Simulation summary

formula & space group & functional & remark & result \\
\hline
Ta4CuAgGa2 & Pm & hybrid DFT (HSE06) & - & conventional cell volume (8 atoms) 133.4 Å³; volume per atom 16.67 Å³ \\
W2MoSi6 & Fmmm & DFT-PBEsol & - & conventional cell volume 480.6 Å³; number of atoms in the cell 36 \\
Sc2Pd2AgAu & Amm2 & r²SCAN+SOC & - & conventional cell volume (Z = 2) 210.5 Å³ \\
AlCdCuMn & P4mm, No. 99 & DFT-PBEsol & - & conventional cell volume (4 atoms) 57.03 Å³; volume per atom 14.26 Å³ \\
In$_2$CdAu$_9$ & P$\bar{3}$m1, No. 164 & HISS & - & conventional cell volume (Z = 1) 218.4 Å³ \\
AlSc$_2$YN$_4$ & Pmm2, No. 25 & DFT (r2SCAN) & - & conventional cell volume 93.16 Å³; number of formula units Z 1 \\
Ta$_5$Ba$_2$O$_9$ & P4/mmm, No. 123 & DFT (r2SCAN) & - & conventional cell volume (16 atoms) 212.3 Å³; volume per atom 13.27 Å³ \\
Bi$_2$O$_2$S & Pnnm, No. 58 & hybrid DFT (HSE06) & - & conventional cell volume 178.9 Å³; number of formula units Z 2 \\
Ru$_4$Ti$_3$B$_3$ & P6$_3$mc, No. 186 & DFT-PBEsol & - & conventional cell volume 235.4 Å³; number of atoms in the cell 20; volume per atom 11.77 Å³ \\
NbBSi$_2$ & R3m, No. 160 & PET-OMat-S (machine-learned potential) & doubtful: it relaxed to a cell whose proportions differ from the given one's by over 8% & conventional cell volume (hexagonal axes, Z = 3) 166.0 Å³ \\
Ni$_2$Pd$_2$CaSr$_3$As$_8$ & Cm, No. 8 & DFT-PBEsol & - & conventional cell volume 648.6 Å³; number of formula units Z 2 \\
BAs & P6$_3$/mmc, No. 194 & rev-vdW-DF2 & - & conventional cell volume 72.85 Å³; number of atoms in the cell 4; volume per atom 18.21 Å³ \\
ScGa$_2$InO$_6$ & Cm, No. 8 & MACE-MPA-0 (machine-learned potential) & - & conventional cell volume (20 atoms) 248.4 Å³ \\
PdFeCaGe$_2$ & I$\bar{4}$m2, No. 119 & DFT (r2SCAN) & not the ground state & conventional cell volume 181.6 Å³; number of atoms in the cell 10 \\
SnIrMnTi & F$\bar{4}$3m, No. 216 & MACE-MPA-0 (machine-learned potential) & - & conventional cell volume (Z = 4) 249.8 Å³ \\
Ti$_4$C$_3$ & C2/m, No. 12 & DFT (r2SCAN) & - & conventional cell volume 162.4 Å³; number of formula units Z 2; volume per atom 11.60 Å³ \\
YLiSSe & R3m, No. 160 & PET-OMAD-S+D3(BJ) (machine-learned potential) & - & conventional cell volume (hexagonal axes, Z = 3) 237.7 Å³ \\
Zn$_5$MgO$_6$ & P31m, No. 157 & PET-OMAD-S (machine-learned potential) & - & conventional cell volume (12 atoms) 141.9 Å³ \\
Bi$_2$CoY$_6$ & P$\bar{6}$2m, No. 189 & revTPSS & - & conventional cell volume (9 atoms) 244.8 Å³ \\
Sc4AsTeSeS & P2/m & DFT (LDA) & - & conventional cell volume 156.2 Å³; number of formula units Z 1; volume per atom 19.52 Å³ \\
Np$_3$Sr$_2$BaN$_8$ & R3m, No. 160 & DFT (r2SCAN) & - & conventional cell volume (hexagonal axes, 42 atoms) 753.5 Å³ \\
Hg$_5$MgS$_6$ & C222, No. 21 & BEEF-vdW & - & conventional cell volume 647.6 Å³; number of formula units Z 2 \\
CoNi3Cu2Sn6 & P-3m1 & DFT (r2SCAN) & - & conventional cell volume (12 atoms) 209.0 Å³ \\
Zn$_3$AgKSO$_3$ & Cm, No. 8 & hybrid DFT (HSE06) & - & conventional cell volume 300.1 Å³; number of formula units Z 2 \\